[HSE06+SOC] Al3BC (space group P63/mmc): undoped carriers of each sign (600 K) = 4.4e+15 per cm³, undoped carriers of each sign (900 K) = 2e+17 per cm³
[r2SCAN+SOC] PtS2 (space group R-3m) (remark: The undoped crystal's own electrons and holes change the coefficient by 10 μV/K or more up to 10¹⁸ per cm³ at 900 K, and the second set's often at heavier doping and lower temperature too. Those values hang on the gap, and on giving electrons and holes the same relaxation time. r2SCAN usually makes a gap too narrow. HSE06 gives these bands a gap of 1.77 eV): undoped carriers of each sign (600 K) = 4.3e+15 per cm³, undoped carriers of each sign (900 K) = 3.9e+17 per cm³
[r2SCAN+SOC] PbSnTe2 (space group R-3m, no. 166) (remark: The undoped crystal's own electrons and holes change the coefficient by 10 μV/K or more up to 10¹⁸ per cm³ at 300 K, up to 10¹⁹ at 600 K and up to 10²⁰ at 900 K, and the second set's often at heavier doping and lower temperature too. Those values hang on the gap, and on giving electrons and holes the same relaxation time. r2SCAN usually makes a gap too narrow. HSE06 gives these bands a gap of 0.06 eV): undoped carriers of each sign (300 K) = 4.4e+17 per cm³, undoped carriers of each sign (600 K) = 4.2e+18 per cm³, undoped carriers of each sign (900 K) = 1.8e+19 per cm³
[r2SCAN+SOC] LiBeAs (space group P4/nmm, no. 129): undoped carriers of each sign (900 K) = 1.6e+16 per cm³